Calculated properties

hybrid DFT (HSE06) gives a nearest-neighbor C<sub>O</sub>–S<sub>O</sub> pair in m-hafnium dioxide (remark: a level of C_O–S_O may be missing) a net spin moment (charge +2) of 0 μB, a net spin moment (charge +1) of 1 μB, a net spin moment (charge 0) of 0 μB and a net spin moment (charge -2) of 0 μB.